At the r²SCAN+rVV10 level, BiCoRh (I-4m2) shows a formation enthalpy of 0.26 eV atom⁻¹.